First-principles data

We ran r2SCAN meta-GGA on Rb₃KSe₂ [P4̄m2] and found that its lowest optical phonon at the zone centre (negative if imaginary) is 52.63 cm⁻¹, its mean lattice thermal conductivity at 300 K is 1.401 W/(m K), its lattice thermal conductivity across the c axis at 300 K is 1.435 W/(m K), its lattice thermal conductivity along the c axis at 300 K is 1.331 W/(m K) and its mean lattice thermal conductivity at 300 K with a single isotope of each element is 1.405 W/(m K).
When Rb2KTcO4 [I-4] is calculated with r2SCAN meta-GGA, the lowest optical phonon at the zone centre (negative if imaginary) is 53.28 cm⁻¹, the mean electronic relative permittivity is 3.076 and the long-wavelength refractive index (mean over directions) is 1.754.
We ran PET-OMAD-S (machine-learned potential) on Pb7SnS6Se2 [C2/m] and found that its lowest optical phonon at the zone centre (negative if imaginary) is 27.18 cm⁻¹.
We ran DFT-LDA on CaHgCl₂ [R3̄m] (remark: doubtful: it relaxed to a cell whose proportions differ from the given one's by over 8%) and found that its lowest optical phonon at the zone centre (negative if imaginary) is 27.62 cm⁻¹.
We ran PET-MAD-S 1.6 (machine-learned potential) on Y₂Sc₃N₅ [C2/m] and found that its lowest optical phonon at the zone centre (negative if imaginary) is 158.9 cm⁻¹.
We ran HSE06 hybrid DFT on BaPd₂Ge [R3̄m] and found that its lowest optical phonon at the zone centre (negative if imaginary) is 50.06 cm⁻¹.
We ran GGA-PBEsol on CsF2 [I4/mmm] (+5.4% shear strain between [110] and [001]) and found that its lowest optical phonon at the zone centre (negative if imaginary) is 108.9 cm⁻¹.
When Sr₂YBiO₆ [C2/m] is calculated with GGA-PBEsol, the lowest optical phonon at the zone centre (negative if imaginary) is 58.61 cm⁻¹, the mean electronic relative permittivity is 4.611 and the long-wavelength refractive index (mean over directions) is 2.147.
When Cu₂InAlTeSe₃ [P1] is calculated with HSE06 hybrid DFT, the lowest optical phonon at the zone centre (negative if imaginary) is 57.15 cm⁻¹.
We ran r²SCAN+D3(BJ) on SrO2 [Cmcm] and found that its lowest optical phonon at the zone centre (negative if imaginary) is 85.91 cm⁻¹, its mean electronic relative permittivity is 2.680 and its long-wavelength refractive index (mean over directions) is 1.637.
We ran PET-OMAD-S (machine-learned potential) on InRhPdZn [F4̄3m] (in the CdRhPdZn lattice) and found that its lowest optical phonon at the zone centre (negative if imaginary) is 144.4 cm⁻¹.
We ran HSE06 hybrid DFT on YZn2Ge [P4/mmm] (+2.4% biaxial strain in the (001) plane) and found that its lowest optical phonon at the zone centre (negative if imaginary) is 49.29 cm⁻¹.
We ran HSE06 hybrid DFT on NbMoPd [P4/nmm] (+2% isotropic strain within the (001) plane) and found that its lowest optical phonon at the zone centre (negative if imaginary) is 101.5 cm⁻¹.
When Rb₂PdS₂ [Immm] (uniaxial strain ε = +0.5% along [100]) is calculated with r2SCAN meta-GGA, the lowest optical phonon at the zone centre (negative if imaginary) is 58.36 cm⁻¹, the mean electronic relative permittivity is 5.114 and the long-wavelength refractive index (mean over directions) is 2.261.
When MgLa2SnO6 [R-3] (+1.6% uniaxial strain along [0001]) is calculated with GGA-PBEsol, the lowest optical phonon at the zone centre (negative if imaginary) is -62.79 cm⁻¹, the mean electronic relative permittivity is 4.670, the long-wavelength refractive index (mean over directions) is 2.161 and the birefringence (extraordinary less ordinary index) is -0.078.
We ran EAM (force field) on PtNi₂Cu₃ [P6̄m2] and found that its lowest optical phonon at the zone centre (negative if imaginary) is 41.68 cm⁻¹.
We ran GGA-PBEsol on Pd₆NiAl₂ [Fmmm] and found that its lowest optical phonon at the zone centre (negative if imaginary) is 102.5 cm⁻¹.
When SnSTe [C2/m] (-0.8% biaxial strain in the (100) plane) is calculated with rVV10, the lowest optical phonon at the zone centre (negative if imaginary) is 50.32 cm⁻¹.
We ran PET-OMat-S (machine-learned potential) on ZnPd₅Al₄ [P4/mmm] and found that its lowest optical phonon at the zone centre (negative if imaginary) is 58.72 cm⁻¹.
When lonsdaleite Si (uniaxial strain ε = -0.5% along [0001]) is calculated with WC, the lowest optical phonon at the zone centre (negative if imaginary) is 89.18 cm⁻¹.
When Ca2CuO3 [Immm] is calculated with GGA-PBEsol, the lowest optical phonon at the zone centre (negative if imaginary) is 162.4 cm⁻¹.
When Nb4B2SnS [P-6m2] is calculated with GGA-PBEsol, the lowest optical phonon at the zone centre (negative if imaginary) is 91.78 cm⁻¹, the resistivity from phonons at 300 K (in the basal plane) is 16.71 μΩ cm, the resistivity from phonons at 300 K (along c) is 31.73 μΩ cm, the electron-phonon coupling constant λ is 0.334 and the electrons' mean free path at 300 K is 7.577 nm.
When MgHg₃ZnTe₅ [R3m] (uniaxial strain ε = +2.4% along [112̄0]) is calculated with MACE-MPA-0 (machine-learned potential), the lowest optical phonon at the zone centre (negative if imaginary) is 18.86 cm⁻¹.
We ran r²SCAN+D3(BJ) on C₃H₆NSb [C2/c] (at 2 GPa) and found that its lowest optical phonon at the zone centre (negative if imaginary) is 36.89 cm⁻¹.
When wurtzite MgTe (+0.75% isotropic strain within the (0001) plane) is calculated with HSE12s, the lowest optical phonon at the zone centre (negative if imaginary) is 42.72 cm⁻¹.
We ran SevenNet-l3i5 (machine-learned potential) on Ta4VN5 [P-6m2] and found that its lowest optical phonon at the zone centre (negative if imaginary) is 50.30 cm⁻¹.
We ran HSE06+D3(BJ) on PdPtSn₂S₈ [P1̄] and found that its lowest optical phonon at the zone centre (negative if imaginary) is 78.17 cm⁻¹.
When KTaAs₂ [I4̄2d] (-0.8% isotropic strain within the (001) plane) is calculated with HSE06 hybrid DFT, the lowest optical phonon at the zone centre (negative if imaginary) is 22.49 cm⁻¹.
When Al₃B₂P₃Sb₂ [R3m] is calculated with MACE-MPA-0 (machine-learned potential), the lowest optical phonon at the zone centre (negative if imaginary) is 50.99 cm⁻¹.
When VWIr₂ [Cmmm] is calculated with GGA-PBEsol, the lowest optical phonon at the zone centre (negative if imaginary) is 99.71 cm⁻¹, the electron-phonon coupling constant λ is 0.558 and the electrons' mean free path at 300 K is 5.893 nm.
We ran r2SCAN meta-GGA on NaBTiO₄ [I4̄] and found that its lowest optical phonon at the zone centre (negative if imaginary) is 130.1 cm⁻¹.
We ran HSE06 hybrid DFT on V₆NiPt [Pm3̄] (in the Ta₆NiPt lattice) and found that its lowest optical phonon at the zone centre (negative if imaginary) is -97.09 cm⁻¹.